Calculated properties

We ran r2SCAN+rVV10 on ZnPt3O8 (R-3m) and found that its states at Fermi level with spin-orbit coupling is 0.28 per eV per atom and its cohesive energy with spin-orbit coupling is 4.10 eV/atom.
When a self-trapped hole (STH) in ordoñezite (ZnSb2O6) is calculated with DFT (r2SCAN), the trapping energy is 0.23 eV, the level above valence band is 1.10 eV, the distortion energy is 0.87 eV and the hopping barrier is 0.08 eV.
When RbH2Cl (Pmmn) is calculated with r2SCAN+rVV10, the nearest neighbours (H–H) is 0.75 Å, the nearest neighbours (H–Cl) is 2.97 Å and the nearest neighbours (Rb–H) is 3.18 Å.
When a (3 3 1)-oriented ScCoSb surface (F-43m) is calculated with DFT (r2SCAN), the surface energy is 1.32 J/m².
We ran DFT (PBEsol) on Ca4BiTe2I (I4/mmm) (remark: doubtful) and found that its electron effective mass is 0.32 electron masses.
When YCo2Ga2 (P4/nmm) is calculated with DFT (r2SCAN), the nearest neighbours (Co–Ga) is 2.34 Å and the nearest neighbours (Y–Co) is 3.05 Å.
We ran DFT (r2SCAN) on HfB2O5 (Fdd2) and found that its formation energy is -2.83 eV per atom.
We ran SevenNet-l3i5 (machine-learned potential) on Ta2W2Mo (I4mm) (+3% uniaxial deformation along [100]) and found that its lowest optical phonon at the zone centre (negative if imaginary) is 81.56 cm⁻¹.
We ran DFT (r2SCAN) on RbTa8B2Te8 (Pmn21) and found that its bulk modulus is 22 GPa.
We ran DFT (r2SCAN) on Rh4Pt5Cu (P4/mmm) and found that its colour CIELAB (L*) is 90, its colour CIELAB (a*) is 0.00, its colour CIELAB (b*) is 3 and its colour CIELAB (C*) is 3.
We ran DFT (r2SCAN) on CsKRe2O8 (R-3m) and found that its r2SCAN gap without the coupling is 4.87 eV.
We ran r2SCAN+rVV10 on ZnC2O4N4H6 (Pc) and found that its electron mass (along b) is 1.1 m_e, its electron mass (at 9° from the normal to the bc plane) is 1.2 m_e and its electron mass (at 9° from c) is 4.8 m_e.